Computed values

| Formula | Symmetry | expt. | Functional | Optical dielectric constant calculated with r2SCAN |
|---|---|---|---|---|
| TlY3O6 | R-3 | - | r2SCAN | 4.16 |
| cesium strontium tin oxide (Cs2SrSnO3) | P21/m | - | r2SCAN | 3.62 |
| aluminum oxide (Al2O3) | Amm2 | Al2O3 (phase not stated): electronic permittivity 3.1 | r2SCAN | 2.49 |
| silver mercury aluminum telluride (AgHg2AlTe4) | I-42m | - | r2SCAN | 10.51 |
| beryllium indium telluride (BeIn2Te4) | I-4 | - | r2SCAN | 8.69 |